First-principles data

At the r2SCAN level, NaPdSnO4 (space group Imma) shows a size of the spin moment per palladium atom with spin-orbit interaction included of 0.52 μ_B.